HSE gives a-Te0.48As0.43Si0.09 (remark: a learned potential made the glass) a calculated band gap excluding tail states of 1.474 eV.

HSE gives amorphous Ge22Si12Te66 (remark: a learned potential made the glass) a calculated band gap excluding tail states of 1.42 eV.